Calculations on La3YO6 (Cm) with MACE-MPA-0+D3(BJ) (machine-learned potential) yield an enthalpy of mixing ΔH_mix from the C2/m end members Y2O3 and La2O3 of 16.12 meV per atom.